VTaSr4O8 (No. 65) by hybrid DFT (HSE06) => largest sphere-integrated V moment magnitude 1.49 μB
NiKCs2F6 (No. 139) by hybrid DFT (HSE06) => largest sphere-integrated Ni moment magnitude 0.84 μB
MnCdTl2Cl6 (No. 148) by hybrid DFT (HSE06) => largest sphere-integrated Mn moment magnitude 4.47 μB
CrCuKF6 (No. 14) by hybrid DFT (HSE06) => largest sphere-integrated Cr moment magnitude 2.41 μB, largest sphere-integrated Cu moment magnitude 0.83 μB
Sn2InBa3O9 (No. 164) by hybrid DFT (HSE06) => largest sphere-integrated O moment magnitude 0.15 μB
K5FeO4 (Pbca) by hybrid DFT (HSE06) => largest sphere-integrated Fe moment magnitude 3.75 μB, largest sphere-integrated O moment magnitude 0.18 μB
VPaFe2O8 (No. 119) by hybrid DFT (HSE06) => largest sphere-integrated Fe moment magnitude 3.80 μB, largest sphere-integrated O moment magnitude 0.13 μB
Co6Zn2Sr12O25 (No. 12) by hybrid DFT (HSE06) => largest sphere-integrated Co moment magnitude 2.92 μB, largest sphere-integrated O moment magnitude 0.34 μB
Co2Ag3Br8 (No. 12) by hybrid DFT (HSE06) => largest sphere-integrated Co moment magnitude 2.58 μB, largest sphere-integrated Ag moment magnitude 0.13 μB
Cr2KCs3Br9 (No. 164) by hybrid DFT (HSE06) => largest sphere-integrated Cr moment magnitude 3.27 μB
C32H28Cl2CuN4 (No. 2) by hybrid DFT (HSE06) => largest sphere-integrated Cu moment magnitude 0.66 μB
CoZnCl4 (No. 20) by hybrid DFT (HSE06) => largest sphere-integrated Co moment magnitude 2.61 μB
ScPdF6 (No. 2) by hybrid DFT (HSE06) => largest sphere-integrated Pd moment magnitude 0.64 μB
MnAgO2 (No. 12) by hybrid DFT (HSE06) => largest sphere-integrated Mn moment magnitude 3.34 μB
AgBrF5 (No. 2) by hybrid DFT (HSE06) => largest sphere-integrated Ag moment magnitude 0.58 μB
Co2SrBa2O6 (No. 166) by hybrid DFT (HSE06) => largest sphere-integrated Co moment magnitude 2.77 μB, largest sphere-integrated O moment magnitude 0.29 μB